Ca2PtZn4Ga3 in #115 | r2SCAN | unscreened Drude plasma energy: 5.29 eV | lowest principal unscreened plasma frequency: 3.88 eV | first (lowest) plasmon energy: 12.96 eV | Q_LSP (−ε′/ε″) at 633 nm: 0.42 | solar absorptance αs (opaque): 32 % | fraction of daylight transmitted by a 10-nm-thick film: 26 %
BiPt2Te2 in P63/mmc | r²SCAN+rVV10 | unscreened Drude plasma energy: 4.15 eV | lowest principal unscreened plasma frequency: 3.83 eV | first (lowest) plasmon energy: 18.42 eV | Q_LSP (−ε′/ε″) at 633 nm: 0.18 | solar absorptance αs (opaque): 36 % | fraction of daylight transmitted by a 10-nm-thick film: 24 %